Simulation summary

Compound  Symmetry  System  Functional  Remark  Result
hexagonal strontium monoxide  P6_3/mmc  -  r2SCAN  -  Sr RMS displacement per axis at 0 K 0.039 Å; O RMS displacement per axis at 0 K 0.061 Å
tetragonal SrCoPdAs2  I-4m2  -  r2SCAN  -  net spin moment 0.00 Bohr magnetons per atom
orthorhombic Sc2Ni2Ge  Immm  -  r2SCAN  -  single-crystal elastic constant C11 231 GPa; single-crystal elastic constant C12 97.5 GPa; single-crystal elastic constant C13 92.2 GPa; single-crystal elastic constant C22 238 GPa; single-crystal elastic constant C23 74.3 GPa; single-crystal elastic constant C33 159 GPa
cubic LiBa2RuO6  Fm-3m  Ba-site Sr, 1 out of 8  r2SCAN  -  substitutional energy 0.18 eV
amorphous Ca0.5Si0.5O1.29N0.14 on a 4H-SiC substrate  -  -  dielectric-dependent PBE0  a learned potential made the glass  theoretical insulator bandgap E_g 6.689 eV
cubic Ca3NF3  Pm-3m  -  r2SCAN  -  strongest IR peak position 255 1/cm; I_IR of the strongest band 2125 km/mol; infrared intensity sum 4015 km/mol; highest polar LO phonon frequency 548 1/cm
monoclinic hafnium triselenide  P2_1/m  -  r2SCAN + SOC  The undoped crystal's own electrons and holes change the coefficient by 10 μV/K or more up to 10¹⁹ per cm³ at 600 K and up to 10²⁰ at 900 K, and the second set's often at heavier doping and lower temperature too. Those values, of which some even have their sign reversed, hang on the gap, and on giving electrons and holes the same relaxation time. r2SCAN usually makes a gap too narrow. HSE06 gives these bands a gap of 0.79 eV  intrinsic σ/τ along the most conductive axis at 300 K 0.0028 ×10¹⁸ per Ω m s; intrinsic σ/τ along the most conductive axis at 600 K 0.51 ×10¹⁸ per Ω m s; intrinsic σ/τ along the most conductive axis at 900 K 3.7 ×10¹⁸ per Ω m s; σ_2/τ (undoped, 300 K) 0.0012 ×10¹⁸ per Ω m s; σ_2/τ (undoped, 600 K) 0.19 ×10¹⁸ per Ω m s; σ_2/τ (undoped, 900 K) 1.2 ×10¹⁸ per Ω m s
chalcopyrite AgInSe2  I-42d  +0.5% biaxial strain in the (110) plane  PBEsol  -  E_strained − E_unstrained 0.322 meV per atom; average in-plane stress (tensile positive) 0.377 GPa
hexagonal zinc monoxide  P6_3mc  -  r2SCAN  -  single-crystal elastic constant C11 210 GPa; single-crystal elastic constant C12 133 GPa; single-crystal elastic constant C13 110 GPa; single-crystal elastic constant C33 231 GPa; single-crystal elastic constant C44 36.4 GPa
tetragonal Ca2LaTi2O7  I4/mmm  -  r2SCAN+U  -  maximum sphere-projected spin moment 0.28 μ_B
tetragonal V5Pt4Ga  P4/mmm  -  r2SCAN  metallic, and in good metals electrons carry most of the heat  Pugh's ductility index (B/G) 1.63; v_l 5.27 km/s; shear wave velocity 3.07 km/s; Debye sound velocity v_D 3.40 km/s; characteristic Debye temperature Θ 418 K; theoretical minimum κ_L 1.1 W m-1 K-1
monoclinic magnesium metastannate  P2_1/m  lattice fixed to that of MgGeO3  G0W0+BSE  -  n(589 nm) with excitonic effects 1.904
trigonal ordered Cd0.5Zn0.5Se  P3m1  -  r2SCAN + SOC  -  undoped Seebeck coefficient at 600 K -768 μV K⁻¹; undoped Seebeck coefficient at 900 K -519 μV K⁻¹
MnIr4  I4/m  (110) surface, ending in half a plane of Mn over Ir  r2SCAN  -  surface formation energy 2.96 J/m^2
monoclinic Ca2Ga2GeO7  P2_1  electrons  HSE06 + SOC  -  thermoelectric power at 300 K and a carrier density of 1e+18 cm⁻³ -377 μV K⁻¹; thermoelectric power at 300 K and a carrier density of 1e+19 cm⁻³ -188 μV K⁻¹; thermoelectric power at 300 K and a carrier density of 1e+20 cm⁻³ -57 μV K⁻¹
tetragonal MgInGaS4  I-4  -  r2SCAN  -  theoretical VBM–CBM gap 2.79 eV